First-principles data

When Ti3NbSn2 [P-3m1] is calculated with DFT-r2SCAN, the slope of ln(magnetic moment) vs. ln(volume) is 8.39 and the bulk modulus (K) is 127 GPa.

When Ti3Mn3Ge2Si [P-62m] is calculated with DFT-r2SCAN, the slope of ln(magnetic moment) vs. ln(volume) is 1.32 and the bulk modulus (K) is 119 GPa.

When Y2VGa6 [P-3m1] is calculated with DFT-r2SCAN, the slope of ln(magnetic moment) vs. ln(volume) is 0.92 and the bulk modulus (K) is 86.2 GPa.

We ran DFT-r2SCAN on YTi2Co3 [P4/mmm] and found that its slope of ln(magnetic moment) vs. ln(volume) is 1.87 and its bulk modulus (K) is 125 GPa.